Simulation summary

Calculations on NbW3 (Immm) with HSE06 hybrid DFT (remark: doubtful) yield an average Fermi velocity of 9.170 10⁵ m/s. With r2SCAN meta-GGA, we obtain for Sc2ZrMg (Pmmm) an average Fermi velocity of 2.077 10⁵ m/s, a free-carrier plasma energy averaged over all directions of 3.442 eV and a product of resistivity and electron mean free path, averaged over directions of 11.10 10⁻¹⁶ Ω m².